Calculated properties

Compound & Space group & System & Theory & Average distance between As and its 4 nearest neighbours [Å] & Average distance between P and its 4 nearest neighbours [Å] \\
\hline
As2CdHgP2 & C2, #5 & 1 + 1 superlattice & DFT-r2SCAN & 2.540 & 2.474 \\